crystal	space group	functional	result
Sr$_{5}$CaO$_{6}$	C2/m	hybrid DFT (HSE06)	conventional cell volume (Z = 2) 397.7 Å³
LaPt$_{4}$CuAl$_{2}$	C2/m	DFT (r2SCAN)	conventional cell volume (16 atoms) 277.7 Å³; volume per atom 17.36 Å³
PtHf$_{2}$S$_{5}$	P$\bar{1}$	r2SCAN+rVV10	conventional cell volume (Z = 4) 713.0 Å³
MgV$_{2}$B$_{6}$	P6/mmm	DFT (PBEsol)	conventional cell volume (Z = 1) 72.69 Å³
GaCrSe$_{3}$	Cmc2$_{1}$	r2SCAN+rVV10	conventional cell volume (Z = 4) 446.8 Å³; volume per atom 22.34 Å³
Cu$_{2}$MgI$_{4}$	P$\bar{4}$2m	r2SCAN+rVV10	conventional cell volume 221.9 Å³; number of formula units Z 1; volume per atom 31.70 Å³
Zn$_{3}$Sb$_{2}$	Pn$\bar{3}$m	DFT (PBEsol)	conventional cell volume (Z = 2) 241.8 Å³; volume per atom 24.18 Å³
ZnSeO$_{3}$	Pbca	B3LYP	conventional cell volume 592.0 Å³; number of atoms in the cell 40; volume per atom 14.80 Å³
Hf$_{2}$TaCN$_{2}$	I4mm	vdW-DF-cx	conventional cell volume (Z = 2) 137.2 Å³
GaVGe$_{2}$	P6$_{3}$mc	DFT (PBE)	conventional cell volume 148.5 Å³; number of formula units Z 2; volume per atom 18.57 Å³
PbZnOTe	P6$_{3}$mc	MACE-MPA-0 (machine-learned potential)	conventional cell volume (8 atoms) 195.7 Å³; volume per atom 24.46 Å³
HfAuCu4	F-43m	r2SCAN+SOC	conventional cell volume 325.9 Å³; number of atoms in the cell 24
Ba$_{2}$SnBi$_{2}$	Cmc2$_{1}$	DFT (PBEsol)	conventional cell volume 772.4 Å³; number of atoms in the cell 20
IrPtNi$_{2}$Si$_{4}$	Pm	BLYP	conventional cell volume (8 atoms) 115.4 Å³
Zn$_{2}$P$_{2}$Se$_{6}$	P$\bar{1}$	vdW-DF3-opt2	conventional cell volume (Z = 1) 238.5 Å³
Ti$_{2}$FeRe	P4/mmm	PET-OMAD-S (machine-learned potential)	conventional cell volume (4 atoms) 54.67 Å³